Computed values

According to r2SCAN+rVV10, cubic TaC(100) grown on orthorhombic TlF(001) has a closest atomic contact across the interface of 2.09 angstrom and an interface dipole of 0.54 eV.

At the r2SCAN with spin–orbit coupling level, mobile holes (h⁺) in NaCl-type terbium bismuthide (remark: The undoped crystal's own electrons and holes change the coefficient by 10 μV/K or more up to 10²¹ per cm³ at 300 K, up to 10²¹ at 600 K and up to 10²¹ at 900 K, and the second set's often at heavier doping and lower temperature too. Those values, of which some even have their sign reversed, hang on the overlap, and on giving electrons and holes the same relaxation time. r2SCAN can close a real gap. In the DFT code and without spin-orbit coupling, HSE06 gives these bands no gap) shows a 900 K Seebeck coefficient when doped to 1e+18 carriers per cubic centimeter of -18 uV/K, a 900 K Seebeck coefficient when doped to 1e+19 carriers per cubic centimeter of -18 uV/K, a 900 K Seebeck coefficient when doped to 1e+20 carriers per cubic centimeter of -16 uV/K and a 900 K Seebeck coefficient when doped to 1e+21 carriers per cubic centimeter of 4 uV/K.

According to DFT (r2SCAN), AlPd2Ba2 (C2/c, monoclinic) has an optical absorption per unit volume of a small spherical particle in water between 400 and 700 nm of 27 μm²/μm³ and an optical absorption per unit volume of a small spherical particle in water between 700 and 1350 nm of 6.3 μm²/μm³.

According to DFT (r2SCAN), Sr3AuZn (Pmmn) has a Fermi-level density of states of 0.75 per eV per atom.

At the hybrid DFT (HSE06) level, C13H16ClCuN3O3 (P-1, triclinic) shows a size of the largest magnetic moment inside any copper atomic sphere of 0.73 μ_B.

According to DFT (r2SCAN), Au4Sc3Ca (R-3m, rhombohedral) has a Sc 3d electron count per atom (filled states) of 1.9, a Sc 3d-band center vs. EF (occupied states) of -2.36 eV, an Au 5d electron count per atom (filled states) of 9.6 and an Au 5d-band center vs. EF (occupied states) of -5.10 eV.

At the r2SCAN with spin–orbit coupling level, mobile holes (h⁺) in Ba2Si5N8 (Pmn21, orthorhombic) shows a 300 K Seebeck coefficient when doped to 1e+18 carriers per cubic centimeter of 693 uV/K, a 300 K Seebeck coefficient when doped to 1e+19 carriers per cubic centimeter of 495 uV/K, a 300 K Seebeck coefficient when doped to 1e+20 carriers per cubic centimeter of 298 uV/K and a 300 K Seebeck coefficient when doped to 1e+21 carriers per cubic centimeter of 107 uV/K.

According to HSE06 with spin–orbit coupling, the In0.5Al0.5As0.75Sb0.25/In0.625Al0.375As0.75Sb0.25 interface, coherently strained to (001)-oriented InAs0.4375P0.5625 has a CBO (In0.625Al0.375As0.75Sb0.25 − In0.5Al0.5As0.75Sb0.25) of -0.166 eV, a VBO (In0.5Al0.5As0.75Sb0.25 − In0.625Al0.375As0.75Sb0.25) of -0.142 eV, a theoretical band gap of In0.5Al0.5As0.75Sb0.25 of 1.097 eV and a theoretical band gap of In0.625Al0.375As0.75Sb0.25 of 0.789 eV.

According to r2SCAN with HSE06 band edges, Si on Al's site in SrAl2Sb2O7 (R32) has a N_unpaired (q = +1) of 0.00, a N_unpaired (q = 0) of 1 and a N_unpaired (q = -1) of 0.00.

According to DFT (r2SCAN), Sr4NF5 (Immm, orthorhombic) has an electron effective mass of 0.49 m₀.

According to DFT (r2SCAN), Ba2Rh3Ir2B4 (Fmmm) has a Fermi-level density of states of 0.41 per eV per atom.

According to DFT (r2SCAN), AlRhY4 (F-43m, cubic) has a number of interstitial electrons per formula unit of 0.21.

At the DFT-PBEsol level, Ba3NiO4 (R-3c) (-1% uniaxial strain along [0001]) shows a V/N of 17.7 Å3/atom.

At the r2SCAN+rVV10 level, CuRb5O2Te (P4/mmm, tetragonal) (evaluated at temperature T = 300 K) shows an a-axis lattice thermal conductivity of 1.1 W/m·K, a lattice contribution to the b-axis thermal conductivity of 1.1 W/m·K and a c-axis lattice thermal conductivity of 0.94 W/m·K.

At the DFT (r2SCAN) level, GaFe6La12 (Im-3, cubic) shows a V/N of 28.3 Å3/atom.

At the hybrid DFT (HSE06) level, a vacancy of O next to a vacancy of Zr in monoclinic ZrO2 (P21/c) shows a (3-/2-) thermodynamic transition level above the valence band edge of 4.96 eV.